Calculated properties

PET-OMat-S+D3(BJ) (machine-learned potential) gives orthorhombic ordered Ba0.5Sr0.5ZnOS (space group No. 38) a conventional cell volume (16 atoms) of 295.4 Å³. DFT-PBE gives monoclinic Cs3 I4 La3 Si2 (space group No. 9) a volume of the unit cell (Z = 4) of 2213 Å³. revTPSS gives orthorhombic iron monoaluminide (space group No. 74) a cell volume V (8 atoms) of 98.64 Å³. HSEsol predicts that orthorhombic Cu1 H1 S1 (space group No. 19) has a unit cell volume (Z = 4) of 179.2 Å³ and a volume per atom of 14.93 Å³. DFT-PBEsol gives rhombohedral B1 Pt1 Tc1 (space group No. 166) a volume of the conventional unit cell (hexagonal axes, Z = 6) of 212.2 Å³ and a volume per atom of 11.79 Å³. rev-vdW-DF2 predicts that hexagonal gallium(III) nitride (space group No. 194) has a volume of the unit cell of 63.27 Å³ and a number of formula units Z of 2. DFT-PBEsol gives MgSc2O (space group R-3m) a cell volume (hexagonal axes) of 202.2 Å³, a number of atoms in the cell of 12 and a volume per atom of 16.85 Å³. DFT-PBEsol gives orthorhombic Mg3 S1 Se2 (space group No. 44) a volume of the conventional unit cell (12 atoms) of 298.5 Å³. SCAN+rVV10 gives tetragonal Cd2 Pd3 (space group No. 139) a unit-cell volume of 162.4 Å³ and a number of atoms in the cell of 10. DFT-r2SCAN gives tetragonal Au1 La1 Si1 (space group No. 109) a unit cell volume (Z = 4) of 280.3 Å³ and a volume per atom of 23.36 Å³. DFT-r2SCAN predicts that rhombohedral Bi1 K1 P2 S6 (space group No. 146) has a volume of the unit cell (hexagonal axes) of 839.7 Å³, a number of atoms in the cell of 30 and a volume per atom of 27.99 Å³. DFT-r2SCAN predicts that BaSc6Se9 (space group P-31m) has a volume of the unit cell (16 atoms) of 425.1 Å³. PET-OMAD-S+D3(BJ) (machine-learned potential) predicts that ZrPCl (space group P3m1) has a cell volume V (3 atoms) of 64.42 Å³. r2SCAN+rVV10 predicts that ScCrTaO7 (space group Fdd2) has a conventional cell volume of 2112 Å³, a number of formula units Z of 16 and a volume per atom of 13.20 Å³. PET-OMat-S (machine-learned potential) gives MgHg2Hf3Ti3Ag3 (space group Cmm2) a unit cell volume (24 atoms) of 468.1 Å³ and a volume per atom of 19.50 Å³. DFT-PBEsol predicts that fcc gold has a volume of the unit cell (4 atoms) of 67.94 Å³. r2SCAN+rVV10 predicts that monoclinic F4 N2 Ni1 O2 (space group No. 12) has a volume of the unit cell of 204.8 Å³ and a number of atoms in the cell of 18. DFT-PBEsol gives trigonal Au1 Pd2 Sn1 (space group No. 156) a volume of the conventional unit cell (4 atoms) of 69.66 Å³. DFT-r2SCAN predicts that monoclinic Ba3 Ir1 O6 (space group No. 12) has a cell volume V (Z = 2) of 336.4 Å³ and a volume per atom of 16.82 Å³. DFT-r2SCAN predicts that tetragonal Mg2 Pt2 Rh1 Sc5 (space group No. 127) has a unit cell volume of 413.4 Å³ and a number of formula units Z of 2. r2SCAN+rVV10 gives LiLa3SnTe3 (space group Pm-3m) a volume of the conventional unit cell (Z = 1) of 269.8 Å³. DFT (LDA) predicts that cubic Cu5 Sn1 (space group No. 216) has a conventional cell volume of 305.3 Å³ and a number of atoms in the cell of 24. DFT-PBEsol gives tetragonal Au2 In1 Sn1 (space group No. 123) a volume of the conventional unit cell (Z = 1) of 82.66 Å³. PBEsol+D3(BJ) gives zinc-blende ZnS a cell volume (8 atoms) of 149.6 Å³.